Simulation summary

r²SCAN gives Nb₂TiTa₂C₅ (R3m, no. 160) (under an applied pressure of 2 GPa) a (V − V0)/V0 of -0.639 %.

r²SCAN+D3(BJ) gives Sn4TiS4Se6 (P3m1) (at 4 GPa) a (V − V0)/V0 of -9.091 %.